DFT results

LiHg2TlSe2O2 [C2, #5] / MACE-MPA-0 (machine-learned potential) / lowest optical phonon at the zone centre (negative if imaginary) 34.88 cm⁻¹
ScZnGaAl [Pmmm, #47] / MACE-MPA-0 (machine-learned potential) / lowest optical phonon at the zone centre (negative if imaginary) 117.3 cm⁻¹
NaLiSrBr4 [Cm, #8] / PBEsol / lowest optical phonon at the zone centre (negative if imaginary) 28.27 cm⁻¹
LiGeNO [Pmmn] / MACE-MPA-0 (machine-learned potential) / lowest optical phonon at the zone centre (negative if imaginary) 164.7 cm⁻¹
Ta3NbW2Cu2 [Pmm2, #25] / PET-OMat-S (machine-learned potential) / lowest optical phonon at the zone centre (negative if imaginary) 99.62 cm⁻¹
Na2YBiSe4 [P2/m], on the lattice of Na2AcBiSe4 / SOGGA11 / lowest optical phonon at the zone centre (negative if imaginary) 53.64 cm⁻¹
Cu10SnGe [C2/m] / PET-OMat-S (machine-learned potential) / lowest optical phonon at the zone centre (negative if imaginary) 69.86 cm⁻¹
Ti4MoWC4 [Pm, #6], (001) plane strained biaxially by +1.5% / PBEsol / lowest optical phonon at the zone centre (negative if imaginary) 128.9 cm⁻¹
AgSnSb [F-43m, #216], uniaxially strained by +0.75% along [001] / PBEsol+D3(BJ) / lowest optical phonon at the zone centre (negative if imaginary) 81.53 cm⁻¹
RuIn3 [P42/mnm, #136], uniaxially strained by +0.8% along [110] / PBEsol / lowest optical phonon at the zone centre (negative if imaginary) 48.46 cm⁻¹
SrMgZnAl [F-43m, #216], at 1.5 GPa / WC / lowest optical phonon at the zone centre (negative if imaginary) 113.5 cm⁻¹
hafnon (hafnium silicate), (110) plane strained biaxially by -2% / r2SCAN / lowest optical phonon at the zone centre (negative if imaginary) 129.5 cm⁻¹
Pd5AgTe [P4/mmm, #123] / HSE06 / lowest optical phonon at the zone centre (negative if imaginary) 89.00 cm⁻¹
In2GaAsSb2 [P-4m2], at 2 GPa / PBEsol / lowest optical phonon at the zone centre (negative if imaginary) 30.30 cm⁻¹
alpha-tungsten diphosphide, uniaxially strained by -3% along [100] / PET-MAD-S 1.6 (machine-learned potential) / lowest optical phonon at the zone centre (negative if imaginary) 123.1 cm⁻¹
Ag2HgGeSSe3 [Cm, #8], (001) plane strained biaxially by +1% / PET-OMAD-S (machine-learned potential) / lowest optical phonon at the zone centre (negative if imaginary) 23.23 cm⁻¹
TiNb5W2Al4 [I4mm], +2.4% shear strain between [110] and [001] / MACE-MPA-0 (machine-learned potential) (remark: doubtful: the cells may differ in a second way, such as a distortion that only some of them made, so their differences needn't come from the stated change) / lowest optical phonon at the zone centre (negative if imaginary) -38.69 cm⁻¹
InGa2AuP4 [P-42m, #111] / GFN1-xTB (tight binding) / lowest optical phonon at the zone centre (negative if imaginary) 57.34 cm⁻¹
Mg5ZnTe6 [P-31m, #162] / PBEsol / lowest optical phonon at the zone centre (negative if imaginary) 42.70 cm⁻¹
WNbZrSnS8 [P-1, #2] / HSE06 / lowest optical phonon at the zone centre (negative if imaginary) 37.65 cm⁻¹
AsOF [Pna21, #33] / r²SCAN+D3(BJ) / lowest optical phonon at the zone centre (negative if imaginary) 52.42 cm⁻¹
SrPd2In [Pmma] / SevenNet-l3i5 (machine-learned potential) (remark: doubtful: it relaxed to a cell whose proportions differ from the given one's by over 8%) / lowest optical phonon at the zone centre (negative if imaginary) 42.74 cm⁻¹
Hg4S3Te [R3m, #160] / vdW-DF2 / lowest optical phonon at the zone centre (negative if imaginary) 12.14 cm⁻¹
Cr3Si-type V3Pt, uniaxially strained by +1.5% along [110] / CHGNet 0.3.0 (machine-learned potential) / lowest optical phonon at the zone centre (negative if imaginary) -46.26 cm⁻¹
CdHfZn [I4mm, #107] / PET-OMat-S (machine-learned potential) / lowest optical phonon at the zone centre (negative if imaginary) 87.71 cm⁻¹
cubic perovskite barium zirconate / r2SCAN / lowest optical phonon at the zone centre (negative if imaginary) 104.3 cm⁻¹ / mean electronic relative permittivity 4.483 / long-wavelength refractive index (mean over directions) 2.117 / birefringence (extraordinary less ordinary index) 0.000; vs observed: electronic permittivity 4
Sn2GeSi [C2, #5] / PBEsol / lowest optical phonon at the zone centre (negative if imaginary) 50.34 cm⁻¹
Si5C [P-6m2], -3% uniaxial strain along [1-100] / MEAM (force field) / lowest optical phonon at the zone centre (negative if imaginary) 69.63 cm⁻¹
zinc tin arsenide [P-4m2, #115] / r2SCAN / lowest optical phonon at the zone centre (negative if imaginary) 63.36 cm⁻¹ / mean lattice thermal conductivity at 300 K 21.01 W/(m K) / lattice thermal conductivity across the c axis at 300 K 21.92 W/(m K) / lattice thermal conductivity along the c axis at 300 K 19.17 W/(m K) / mean lattice thermal conductivity at 300 K with a single isotope of each element 21.70 W/(m K); vs observed: ZnSnAs2 (chalcopyrite, I-42d): thermal conductivity 15 W/(m K) (300 K)
Ba3SnS4 [Pmm2, #25] / PBEsol / lowest optical phonon at the zone centre (negative if imaginary) 37.57 cm⁻¹
Ga3Al2AsSb4 [Imm2], +1.5% uniaxial strain along [010], other dimensions held / HSE06 / lowest optical phonon at the zone centre (negative if imaginary) 49.60 cm⁻¹
Al4N3P [Cm, #8] / PET-MAD-S 1.6+D3(BJ) (machine-learned potential) / lowest optical phonon at the zone centre (negative if imaginary) 179.2 cm⁻¹